Simulation summary

formula, functional, work of separation [J/m²], shortest distance across [Å], interface dipole [eV]
orthorhombic MgTe2O5 (110) on hexagonal MoSe2 (0001), r²SCAN+rVV10, 0.28, 3.13, 0.26